Calculations on Au [Fm-3m] with r²SCAN yield a conventional cell volume (4 atoms) of 70.16 Å³.
Calculations on Cu2MoSe4 [Fmm2] with rev-vdW-DF2 (remark: doubtful: it relaxed to a cell whose proportions differ from the given one's by over 8%) yield a conventional cell volume (28 atoms) of 652.4 Å³.
Calculations on GaIn4P2Sb3 [Cm] with r²SCAN yield a conventional cell volume (20 atoms) of 601.4 Å³.
Calculations on Mn2CoPd [P4/mmm] with PBE yield a conventional cell volume of 54.07 Å³ and a number of formula units Z of 1.
With PBE, we obtain for TaTi2Co8Ni [Pmm2] a conventional cell volume (12 atoms) of 142.2 Å³ and a volume per atom of 11.85 Å³.
Calculations on HfSnS2Se2 [Pm] with PBE+D3(BJ) yield a conventional cell volume of 143.5 Å³ and a number of atoms in the cell of 6.
Calculations on CoPd [Cmcm] with r²SCAN yield a conventional cell volume (8 atoms) of 105.0 Å³.
With PET-OMAD-S (machine-learned potential), we obtain for ordered Sn0.25Ge0.75 [C2/m] a conventional cell volume of 410.7 Å³ and a number of atoms in the cell of 16.
With r²SCAN, we obtain for TlSbSe2 [C2/c] a conventional cell volume of 499.5 Å³ and a number of formula units Z of 4.
Calculations on SrIr2Ga2 [I4/mmm] with r²SCAN yield a conventional cell volume (10 atoms) of 191.3 Å³ and a volume per atom of 19.13 Å³.
With B3LYP, we obtain for hexagonal ReB2 [P63/mmc] a conventional cell volume of 55.26 Å³, a number of formula units Z of 2 and a volume per atom of 9.210 Å³.
Calculations on LaRuH5 [Immm] with r²SCAN yield a conventional cell volume (14 atoms) of 135.1 Å³.
Calculations on ThSb3N [P21/m] with r2SCAN+rVV10 yield a conventional cell volume (30 atoms) of 777.6 Å³ and a volume per atom of 25.92 Å³.
With PBEsol, we obtain for NaK3ZrSe4 [P-43m] a conventional cell volume of 444.1 Å³ and a number of formula units Z of 1.
With r²SCAN, we obtain for SrHgO2 [R-3m] a conventional cell volume (hexagonal axes, 12 atoms) of 242.5 Å³ and a volume per atom of 20.21 Å³.
Calculations on CaZn2P [Cm] with LDA yield a conventional cell volume (Z = 2) of 151.9 Å³.
With PET-OMat-S (machine-learned potential), we obtain for In4AlP3Sb2 [I-4m2] a conventional cell volume of 580.9 Å³ and a number of atoms in the cell of 20.
With RPBE, we obtain for ordered In0.75Al0.25N [R3m] a conventional cell volume (hexagonal axes) of 364.8 Å³ and a number of atoms in the cell of 24.
With LDA, we obtain for Zr2NbAu [P4/mmm] a conventional cell volume of 75.54 Å³ and a number of formula units Z of 1.
With r²SCAN, we obtain for GeIr2O6 [P-42_1m] a conventional cell volume (72 atoms) of 734.4 Å³.
Calculations on Li4Ni(AsO4)2 [P2_1/c] with r2SCAN+U yield a conventional cell volume (Z = 4) of 698.4 Å³.
Calculations on Rb2PtC2 [P-3m1] with TPSS yield a conventional cell volume (5 atoms) of 135.5 Å³ and a volume per atom of 27.11 Å³.
With MACE-MPA-0 (machine-learned potential), we obtain for Nb4TaC2N3 [P-6m2] a conventional cell volume of 112.5 Å³ and a number of atoms in the cell of 10.
Calculations on Ca5Si3 [I4/mcm] with r²SCAN yield a conventional cell volume of 862.4 Å³, a number of formula units Z of 4 and a volume per atom of 26.95 Å³.